{"formula": "iron hafnium bromide FeHfBr6", "sg": "No. 15", "xc": "r2SCAN+U+rVV10", "conventional cell volume [Å³]": 932.8, "number of atoms in the cell": 32}
{"formula": "Sc6ON4", "sg": "C2/m", "xc": "GGA-PBEsol", "unit cell volume (Z = 2) [Å³]": 267.9}
{"formula": "Heusler MnCo2Sb", "sg": "Fm-3m", "xc": "optB86b-vdW", "unit-cell volume [Å³]": 213.5, "number of atoms in the cell": 16}
{"formula": "SrFe2O4", "sg": "Ama2", "xc": "PBE+U", "volume of the unit cell (28 atoms) [Å³]": 440.4}
{"formula": "zinc-blende beryllium sulphide", "sg": "No. 216", "xc": "rVV10", "volume of the conventional unit cell (Z = 4) [Å³]": 116.9}
{"formula": "zirconium gallium nitride Zr3GaN", "sg": "No. 63", "xc": "optPBE-vdW", "unit-cell volume [Å³]": 347.7, "number of formula units Z": 4}
{"formula": "sodium manganese iron oxide NaMnFeO3", "sg": "No. 1", "xc": "r2SCAN+U", "volume of the conventional unit cell [Å³]": 321.1, "number of formula units Z": 4}
{"formula": "MgSc2C2", "sg": "P-3m1", "xc": "GGA-PBEsol", "volume of the conventional unit cell [Å³]": 65.30, "number of formula units Z": 1, "volume per atom [Å³]": 13.06}
{"formula": "Li2Ga2S3Se", "sg": "No. 5", "xc": "r2SCAN meta-GGA", "volume of the conventional unit cell [Å³]": 332.3, "number of formula units Z": 2}
{"formula": "rubidium lead lutetium fluoride RbPbLuF6", "sg": "No. 7", "xc": "GGA-PBE", "volume of the unit cell [Å³]": 354.4, "number of formula units Z": 2, "volume per atom [Å³]": 19.69}
{"formula": "hexagonal Sc3In", "sg": "No. 194", "xc": "HSE06+D3", "unit cell volume [Å³]": 174.7, "number of formula units Z": 2}
{"formula": "V-W-Pd compound V5W3Pd4", "sg": "No. 107", "xc": "PET-OMat-S (machine-learned potential)", "unit-cell volume (24 atoms) [Å³]": 355.4}